{"formula": "HfW₂MoO₈", "sg": "P2/m", "xc": "AM05", "unit cell volume (12 atoms) [Å³]": 137.3}
{"formula": "Al₂In₂PAs₃", "sg": "C2/m", "xc": "r2SCAN meta-GGA", "unit cell volume [Å³]": 320.3, "number of formula units Z": 2}
{"formula": "YNiCu₂", "sg": "Cmcm", "xc": "r2SCAN meta-GGA", "unit cell volume (16 atoms) [Å³]": 247.4}
{"formula": "MgCd₂HgSe₄", "sg": "Amm2", "xc": "DFT-LDA", "unit cell volume [Å³]": 436.7, "number of formula units Z": 2}
{"formula": "ReAlSn", "sg": "I4mm", "xc": "HSE06 hybrid DFT", "unit cell volume (6 atoms) [Å³]": 96.99}
{"formula": "CuAu-ordered GaAlN2", "sg": "P-4m2", "xc": "PET-OMat-S (machine-learned potential)", "unit cell volume [Å³]": 44.76, "number of formula units Z": 1}
{"formula": "TiWSn₄", "sg": "Fdd2", "xc": "DFT (PBE)", "unit cell volume (Z = 8) [Å³]": 1056}
{"formula": "C₆H₁₇AsN₂O₅", "sg": "P1̄", "xc": "HSE06+D3", "unit cell volume (62 atoms) [Å³]": 506.7, "volume per atom [Å³]": 8.173}
{"formula": "gold", "xc": "RPBE", "unit cell volume [Å³]": 75.11, "number of atoms in the cell": 4, "volume per atom [Å³]": 18.78}
{"formula": "AgYS₂", "sg": "Amm2", "xc": "PET-OMat-S (machine-learned potential)", "unit cell volume [Å³]": 741.8, "number of formula units Z": 8}
{"formula": "ordered Cd₀.₄Zn₀.₆Se₀.₂Te₀.₈", "sg": "Imm2", "xc": "PET-MAD-S 1.6 (machine-learned potential)", "unit cell volume [Å³]": 596.5, "number of atoms in the cell": 20, "volume per atom [Å³]": 29.82}
{"formula": "Rb12Th6Se19", "sg": "Cm", "xc": "r²SCAN+rVV10", "unit cell volume [Å³]": 2563, "number of atoms in the cell": 74}